Compound  Symmetry  Functional  Mean imaginary dielectric constant ε₂ due to interband transitions at wavelengths of 800 to 2500 nm
Y2Cu4GaGe3  P-4m2  r2SCAN  26
IrSnP  P21/c  r2SCAN  33
MgZrRh2  P4/mmm  r2SCAN  41
ZrRu2IrB  P4/mmm  r2SCAN  17
La2Ru2Ge  C2/c  r2SCAN  39